Computed values

At the r2SCAN level, tetragonal Y5Zn2Te [#140] shows a modulus of rigidity (G) of 33.2 GPa, an E of 83.1 GPa, a Poisson ratio of 0.25, a mass per unit volume of 5.53 g/cm³, a bulk modulus of 56.0 GPa and a Ranganathan–Ostoja-Starzewski anisotropy index of 0.18.
According to r2SCAN, α-rubidium oxalate has a Rb 4p PDOS per atom integrated over occupied states of 6.0, a mean energy of the filled rubidium 4p states measured from the valence band edge of -9.37 eV, a C 2p PDOS per atom integrated over occupied states of 1.9, a mean energy of the filled carbon 2p states measured from the valence band edge of -6.50 eV, an O 2p PDOS per atom integrated over occupied states of 4.8 and a mean energy of the filled oxygen 2p states measured from the valence band edge of -3.16 eV.
According to r2SCAN, hexagonal Na5V3Cl12 [#189] has a mean V spin magnetic moment including the spin polarization it induces of 2.67 μ_B.
At the r2SCAN level, rhombohedral Sr6BiAl(BO3)6 [#148] (remark: without LO-TO splitting) shows a top zone-centre optical mode of 1342 cm-1.
At the r2SCAN level, tetragonal SrPd2InSn [#129] shows a Re(ε) at 633 nm of -9.9 and an imaginary permittivity ε″ at 633 nm of 7.6.
According to r2SCAN, the (001) surface of ZrMo2O8 [C2/c] (ending in O over O and O) has a specific surface energy of 0.56 J/m2.
According to r2SCAN+rVV10, against HSE06's band edges, a H interstitial defect in orthorhombic PbS (lead sulfide) [#63] has a donor ionization energy of 0.14 eV, an acceptor CTL w.r.t. VBM of 1.48 eV, a depth of the deepest CTL from the closest band edge of 0.14 eV and an E_f(H_i⁺, EF = E_VBM) of 0.39 eV.
At the r2SCAN level, rhombohedral Rb3SbF6 [#146] (biaxially strained by -1% in the (0001) plane) shows a V/N of 20.2 Å³ per atom.